PBEsol run on TiTa2W8 [#12] finished: wavenumber of the lowest-lying optical phonon at the Brillouin zone centre (negative if imaginary) = 106.5 cm-1
HISS run on Mo2IrNi [#25] finished: wavenumber of the lowest-lying optical phonon at the Brillouin zone centre (negative if imaginary) = 81.17 cm-1
r2SCAN run on CuMn2As2O8 [#2], lattice parameters set to CuZn2As2O8 values finished: wavenumber of the lowest-lying optical phonon at the Brillouin zone centre (negative if imaginary) = 83.20 cm-1
r2SCAN run on Sn3HfO8 [#65] finished: wavenumber of the lowest-lying optical phonon at the Brillouin zone centre (negative if imaginary) = 101.7 cm-1, average lattice thermal conductivity at 300 K = 29.12 W/m·K, average κL at 300 K (isotopically pure) = 29.98 W/m·K
MACE-MPA-0 (machine-learned potential) run on Ru6ZnGaSn4 [#191] finished: wavenumber of the lowest-lying optical phonon at the Brillouin zone centre (negative if imaginary) = -93.20 cm-1
PBEsol run on TaIrSi [#216], uniaxial [111] strain of -4.5% finished: wavenumber of the lowest-lying optical phonon at the Brillouin zone centre (negative if imaginary) = 201.8 cm-1
r2SCAN run on vanadium monoselenide (VSe) [#194], uniaxial [0001] strain of -2% (remark: not the ground state) finished: wavenumber of the lowest-lying optical phonon at the Brillouin zone centre (negative if imaginary) = 151.8 cm-1
r2SCAN run on Y6AlGaN2 [Fm-3m], +6.75% shear strain between [110] and [001] finished: wavenumber of the lowest-lying optical phonon at the Brillouin zone centre (negative if imaginary) = 39.42 cm-1